{"compound": "BaCoAgP", "space_group": "P4/nmm", "method": "r2SCAN", "log-log slope of magnetic moment versus volume": 1.63, "bulk modulus [GPa]": 56.3}
{"compound": "Eu1 O4 Sb1", "space_group": "P2₁/c", "system": "at a temperature of 300 K", "method": "r2SCAN", "κ_L,a [W/(m K)]": 3.7, "κ_L,b [W/(m K)]": 6.4, "c-axis lattice thermal conductivity [W/(m K)]": 6.7}
{"compound": "Bi1 Br6 Li2 Na1", "space_group": "R3̄", "system": "+0.75% isotropic strain within the (0001) plane", "method": "r2SCAN+SOC", "V/N [Å3/atom]": 29.6}
{"compound": "chromium antimony trisulfide (CrSbS₃)", "space_group": "Pnma", "system": "at a temperature of 300 K", "method": "r2SCAN+rVV10", "lattice thermal conductivity along the a axis within a single 100 nm grain [W/(m K)]": 1.3, "intragranular κ_lat along the b axis (grain size 100 nm) [W/(m K)]": 6.4, "lattice thermal conductivity κ_L of an individual 100 nm crystallite along the c axis [W/(m K)]": 1.1}
{"compound": "barium (Ba)", "system": "film with its surfaces parallel to the (0001) planes, roughly 14 Å in thickness, outermost Ba sites occupied by Eu", "method": "PBEsol+SOC", "work function [eV]": 2.60}
{"compound": "Ge2 Nb1 W1", "space_group": "P6̄m2", "method": "PBEsol", "single-crystal elastic constant C13 [GPa]": 187.5, "single-crystal elastic constant C33 [GPa]": 305.6, "single-crystal elastic constant C44 [GPa]": 152.7, "Drude plasma energy ħω_p averaged over directions [eV]": 4.884, "intraband plasma energy for polarisation parallel to the basal plane [eV]": 4.818, "Drude plasma energy ħω_p along the c axis [eV]": 5.012}
{"compound": "Hf1 Se3 Tl2", "space_group": "P2₁/m", "system": "freestanding sheet, 2L", "method": "r2SCAN+rVV10", "cleaving energy [J/m²]": 0.51}
{"compound": "calcium orthostannate (Ca₂SnO₄)", "space_group": "Pbam", "system": "-3% isotropic strain within the (001) plane", "method": "HISS", "remark": "without LO-TO splitting", "maximum zone-center phonon frequency (no LO-TO splitting) [cm-1]": 695}
{"compound": "4H-zinc sulfide", "space_group": "P6₃mc", "system": "-0.5% isotropic strain within the (112̄0) plane", "method": "HSE06", "strong-absorption onset (α = 10 μm⁻¹) [eV]": 4.768, "reflectance R at λ = 589 nm [%]": 15.45, "optical constant n at 589 nm": 2.296, "589 nm extinction coefficient": 0.000, "optical constant n at 193 nm": 2.996, "193 nm extinction coefficient": 1.159, "lab value": "unstrained ZnS (zincblende, F-43m): refractive index 2.36 (single crystal, n0)"}
{"compound": "Ni1 O4 Tl2", "space_group": "Ima2", "method": "HSE06", "theoretical E_g [eV]": 0.84}
{"compound": "O3 Sr1 V1", "space_group": "P2₁/m", "method": "r2SCAN+U", "300 K effective density of valence-band states N_V [cm⁻³]": 1e+20, "splitting between the top valence band and the next same-spin band [eV]": 0.39, "energy distance to the opposite-spin VBM [eV]": 2.31}
{"compound": "Mg1 Rh1 Sc2", "space_group": "Immm", "method": "r2SCAN", "V/N [Å3/atom]": 19.9}